DFT results

| formula | space group | system | functional | result |
|---|---|---|---|---|
| Ni₂Pd₈Cu | #12 | - | DFT (r2SCAN) | saturation magnetisation μ_0M_s 0.34 T; degree of spin polarisation at the Fermi energy -55 % |
| MgGa₂SnN₄ | #31 | carriers: electrons | a thermal average over PBEsol's bands (fitted to HSE06's) | conduction-band conductivity mass m*_σ based on HSE06 band energies 0.203 m_e |